Simulation summary

BaSr2CaRh (P4/mmm) by r²SCAN => CIELAB lightness L* 74, a* 2, b* (CIELAB color) -7, C*_ab 7
Sc2PdGa9 (P4/mmm) by r²SCAN => CIELAB lightness L* 87, a* 0.00, b* (CIELAB color) 1, C*_ab 1
V4CrMn5 (P4/mmm) by r²SCAN => CIELAB lightness L* 74, a* 3, b* (CIELAB color) 0.00, C*_ab 3
Ir2Ga (P2/m) by r²SCAN => CIELAB lightness L* 81, a* 1, b* (CIELAB color) 4, C*_ab 4
Sc3Pt3Al2 (P63/mcm) by r²SCAN => CIELAB lightness L* 76, a* 2, b* (CIELAB color) 4, C*_ab 5
Hf2BSe (R-3m) by r²SCAN => CIELAB lightness L* 68, a* 4, b* (CIELAB color) 4, C*_ab 5
Pt4Au5 (I4/mmm) by r²SCAN => CIELAB lightness L* 84, a* 0.00, b* (CIELAB color) 4, C*_ab 4
SrPdGa11 (C2/m) by r²SCAN => CIELAB lightness L* 90, a* 0.00, b* (CIELAB color) 0.00, C*_ab 0.00
LaTiTaGe2 (I-4m2) by r²SCAN => CIELAB lightness L* 74, a* 0.00, b* (CIELAB color) 3, C*_ab 3
Y2Pt4ZnSn3 (P-4m2) by r²SCAN => CIELAB lightness L* 71, a* 7, b* (CIELAB color) 5, C*_ab 9
CePtSn (Pnma) by r²SCAN => CIELAB lightness L* 74, a* -1
CaPdGaGe2 (I4mm) by r²SCAN => CIELAB lightness L* 79, a* 10, b* (CIELAB color) 6, C*_ab 12